Computed values

Mg₂C in Fm3̄m, Rh at the Mg position, dopant: Rh, 3.85% / r²SCAN50 (remark: doubtful: the cell's symmetry or starting geometry may have kept it from a lower structure) / calculated widest band gap in the vicinity of the Fermi level: 3.013 eV / calculated HOMO-LUMO gap: 3.013 eV / total magnetization of the cell: 3 μB / max. atomic spin moment m_s: 1.791 μB
Al₆P₂AsSb₃ in P3m1 / DFT (PBEsol) / Debye temperature derived from elastic moduli: 339.9 K
HfCoRuGa in F4̄3m / r2SCAN meta-GGA / absorptive part of the interband relative permittivity at 0.5 eV: 23 / absorptive part of the interband relative permittivity at 0.75 eV: 26 / absorptive part of the interband relative permittivity at 1 eV: 32 / absorptive part of the interband relative permittivity at 1.25 eV: 30 / absorptive part of the interband relative permittivity at 1.5 eV: 30 / absorptive part of the interband relative permittivity at 2 eV: 19
ScNbC₂ in P6₃/mmc, (112̄0) slab, t_film = 4.8 Å / PBEsol+DMFT / largest paramagnetic-state d-shell local moment at long times: 0.154 μB / maximum equal-time d-shell moment: 1.687 μB / quasi-particle mass in units of the bare band mass: 1.057
diamond-cubic C, diffusion of C-site Sb via C vacancies, -1 charge state / r2SCAN meta-GGA (remark: r2SCAN's barrier changed by -0.91 eV from the smaller supercell to the larger, so it may not be converged in the cell's size) / E_m (3D): 10.07 eV / highest transition-state energy among solute hops: 10.07 eV
Pnma NiGe(001) on I4/mmm Ba₄Sb₂O(001) / r²SCAN+rVV10 / smallest cross-interface atomic separation: 2.74 Å / interfacial dipole: 1.48 eV
Ba₂Ag₆ZnGa in R3̄m / r2SCAN meta-GGA / absorptive part of the interband relative permittivity at 3 eV: 5.9 / absorptive part of the interband relative permittivity at 5 eV: 4.1
Ag₂CdGeS₄ in Pna2₁ / r2SCAN meta-GGA / temperature coefficient of the conduction band edge at room temperature (fixed lattice): -0.13 meV/K / zero-point shift ΔE_CBM excluding lattice expansion: -39 meV / fixed-lattice ΔE_CBM(300 K): -63 meV
LaPtGe in I4₁md / r2SCAN meta-GGA / averaged La self-IFC: 72 N/m / averaged Pt self-IFC: 111 N/m / averaged Ge self-IFC: 130 N/m
CuAu₃Zn₈ in Fmmm / r2SCAN meta-GGA / cell volume per atom: 16.0 Å3/atom
Pnma PtSi(101) on Cc Ga2Se3(010) / r²SCAN+rVV10 (remark: this method failed a lab check: work of separation) / separation work: 1.24 J m-2
MgPt₃O₈ in R3̄m / HSE06 hybrid DFT / calculated band gap: 0.00 eV